{"formula": "amorphous Sb-Se-As-S (24 at.% Se, 17 at.% As and 9 at.% S, balance Sb)", "xc": "r2SCAN+rVV10", "remark": "a learned potential made the glass; this method failed its lab check; its conductivities tend to be low", "Allen-Feldman thermal conductivity at 100 K [W/(m·K)]": 0.155, "Allen-Feldman thermal conductivity at 150 K [W/(m·K)]": 0.163, "Allen-Feldman thermal conductivity at 200 K [W/(m·K)]": 0.167, "Allen-Feldman thermal conductivity at 250 K [W/(m·K)]": 0.168, "Allen-Feldman thermal conductivity at 400 K [W/(m·K)]": 0.170, "Allen-Feldman thermal conductivity at 500 K [W/(m·K)]": 0.170}
{"formula": "ordered CsLiSe0.5Te0.5", "sg": "P4mm, No. 99", "xc": "HLE17", "direction-averaged hole mass m_h (harmonic mean) [mₑ]": 1.200}
{"formula": "Ta2CS2", "sg": "P-3c1, No. 165", "xc": "r2SCAN+rVV10", "energy barrier for interlayer sliding [meV Å⁻²]": 0.20, "sliding barrier ΔE_slide (larger value if there are two inequivalent gaps) [meV Å⁻²]": 0.20}
{"formula": "NbRuPtCu", "sg": "Pmmm, No. 47", "xc": "r²SCAN", "Drude plasma frequency [eV]": 3.73, "RMS Fermi velocity [×10⁵ m/s]": 5.99, "ρλ [×10⁻¹⁶ Ω m²]": 22.9, "minimum unscreened plasma frequency [eV]": 3.44, "highest plasma frequency ω_p in any direction [eV]": 4.13, "resistivity × MFP along the best axis [×10⁻¹⁶ Ω m²]": 20.0}
{"formula": "stannite Cu2HgSnSe4", "sg": "I-42m, No. 121", "xc": "r²SCAN", "shortest Cu–Se bond length [angstrom]": 2.42, "shortest Sn–Se bond length [angstrom]": 2.59, "shortest Hg–Se bond length [angstrom]": 2.68}
{"formula": "Na4Co7(PO4)6", "sg": "Cm, No. 8", "xc": "HSE", "calculated bandgap energy [eV]": 4.10}
{"formula": "Sr2P2S6", "sg": "P21/c, No. 14", "case": "valence-band holes", "xc": "HSE06 with spin–orbit coupling", "maximum S²σ/τ at 300 K [×10¹⁰ W/(m K² s)]": 12, "maximum S²σ/τ at 600 K [×10¹⁰ W/(m K² s)]": 18, "maximum S²σ/τ at 900 K [×10¹⁰ W/(m K² s)]": 20}
{"formula": "Pnma NiSi(001) on P2/c ScTaO4(010)", "xc": "r2SCAN+rVV10 with HSE06 band edges", "remark": "this method failed a lab check: a barrier's change between two metals on one substrate", "n-type Schottky barrier height [eV]": 0.61, "p-type Schottky barrier height [eV]": 5.19}
{"formula": "Zr2PdPt9", "sg": "P4/mmm, No. 123", "xc": "r²SCAN", "(ρλ)_max (worst transport axis) [×10⁻¹⁶ Ω m²]": 21.4}
{"formula": "NaHTe", "sg": "P21/m, No. 11", "xc": "GGA-PBEsol", "lowest q = 0 optical phonon frequency ν_opt (minus sign if imaginary) [cm-1]": -135.7}
{"formula": "CrFe", "sg": "P4/nmm, No. 129", "xc": "r²SCAN", "⟨q_Bader⟩(Cr) [e]": 0.20, "⟨q_Bader⟩(Fe) [e]": -0.20}
{"formula": "LiYbF4", "sg": "I41/a, No. 88", "case": "at 600 kelvin", "xc": "r²SCAN", "third-order force as a percentage of the second-order force for classical thermal displacements": 27, "percentage of the inverse lifetime of heat-carrying phonons due to four-phonon collisions": 12, "off-diagonal contribution to lattice thermal conductivity in percent": 22}
{"formula": "Na3LiZr3Se8", "sg": "R-3m, No. 166", "xc": "r²SCAN", "average volume per atom [Å^3/atom]": 24.3}
{"formula": "PtOF2", "sg": "C2/m, No. 12", "xc": "r2SCAN+rVV10", "enthalpy of formation [eV/atom]": -1.12}
{"formula": "C6H20Cl4N4", "sg": "C2/m, No. 12", "xc": "r2SCAN+rVV10", "electron DOS mass m_de [mₑ]": 4.3, "N_C (300 K) [cm⁻³]": 2.3e+20, "splitting between the lowest and second-lowest conduction bands [eV]": 1.33, "m_h* [mₑ]": 6.2, "m_h* (DOS) [mₑ]": 12, "valence band effective density of states N_v at 300 K [cm⁻³]": 9.8e+20}
{"formula": "KBa2TcO6", "sg": "P21/c, No. 14", "xc": "r²SCAN", "average volume per atom [Å^3/atom]": 16.2}
{"formula": "Rh4Zn3Si", "sg": "R-3m, No. 166", "xc": "r²SCAN", "average interband dielectric loss factor ε″ over the 800–2500 nm band": 17}
{"formula": "HfScRu", "sg": "Pmmm, No. 47", "case": "+0.75% strain applied along the [010] axis", "xc": "GGA-PBEsol", "average volume per atom [Å^3/atom]": 18.2}
{"formula": "PdAu6", "sg": "R-3m, No. 166", "xc": "r²SCAN", "(ρλ)_max (worst transport axis) [×10⁻¹⁶ Ω m²]": 11.9}
{"formula": "Hf2ON2", "sg": "P21/m, No. 11", "xc": "r²SCAN", "electric field gradient V_zz at O [×10²¹ V/m²]": 1.11, "η_Q(O)": 0.27, "absolute value of eQV_zz/h at the oxygen nucleus [MHz]": 0.690, "highest O NQR frequency [MHz]": 0.204}
{"formula": "V3O4F2", "sg": "P1, No. 1", "xc": "r2SCAN+U", "distance to the convex hull [meV atom⁻¹]": 27, "volumetric mass density [g/cc]": 4.43}
{"formula": "Ca2P2S6", "sg": "P21/c, No. 14", "case": "H(i), at the chemical potential limit most favorable to the defect", "xc": "r2SCAN with HSE06 band edges", "remark": "further charges may be stable", "charge-state +1 formation energy (E_F at the VB maximum) [eV]": -0.36, "charge-state 0 formation energy (E_F at the VB maximum) [eV]": 2.29, "charge-state -1 formation energy (E_F at the VB maximum) [eV]": 4.31}
{"formula": "Sc2Rh5P2", "sg": "P4/mmm", "xc": "r²SCAN", "modulus of rigidity [GPa]": 92, "tensile modulus [GPa]": 237}
{"formula": "Nb4O5", "sg": "Cmmm, No. 65", "case": "partner: Al(001), face: (1 0 0)", "xc": "r²SCAN", "r2SCAN work of adhesion to Al(001) [J m⁻²]": 1.79}